First-principles data

Crystal	Symmetry	Case	Method	Result	measured
2H-Si0.5Ge0.5	-	at 6 GPa	HSE06 hybrid DFT	calculated band gap Eg 0.90 eV	Si0.5Ge0.5 (alloy, amorphous): optical gap 1.45 eV (film, hydrogenated a-Si,Ge:H, about 50 at.% Ge, glow discharge, Tauc plot)
CaF2	P-62m	-	r2SCAN meta-GGA	energy separation between the two highest valence bands 0.00 eV	-
GaNi12Cr3	P4/mmm	-	r2SCAN meta-GGA	cell volume per atom 11.0 A^3/atom	-
V6O13	P-1	-	HSE06 hybrid DFT	ΔEf -2.50 eV/atom	V6O13 (C2/m): formation enthalpy -1062 kcal/mol (298 K)